compound & space group & functional & remark & result \\
\hline
RbSi₂BO₆ & P2₁2₁2₁, No. 19 & r2SCAN & - & energy above the hull (EAH) 0.0 meV atom⁻¹; cohesive energy (E_coh) 6.18 eV atom⁻¹; crystal density 3.23 g/cc \\
alpha-Cu(NO₃)₂ & - & r2SCAN & - & energy above the hull (EAH) 0.0 meV atom⁻¹; cohesive energy (E_coh) 3.76 eV atom⁻¹; crystal density 2.64 g/cc \\
Cs₃CdIn₃Br₈ & R-3m, No. 166 & r²SCAN+rVV10 & - & energy above the hull (EAH) 98 meV atom⁻¹; cohesive energy (E_coh) 2.82 eV atom⁻¹; crystal density 3.96 g/cc \\
Nd4Si2O7Se3 & I41/amd & r2SCAN & 4f levels left out & energy above the hull (EAH) 0.0 meV atom⁻¹; crystal density 6.13 g/cc \\